Computed values

hexagonal NNb<sub>2</sub>Ru [P-6m2]
functional: MS-PBEl
unit cell volume: 53.86 Å³
number of atoms in the cell: 4

tetragonal GaTa [P4/mmm]
functional: r²SCAN
unit cell volume (2 atoms): 32.58 Å³